Computed values

Formula	Symmetry	Theory	Refractive index at 589 nm (across c)	Refractive index at 589 nm (along c)
C12H16AgBF4N4O2	P-4, No. 81	r²SCAN+rVV10 shifted to the HSE06 gap	1.55	1.63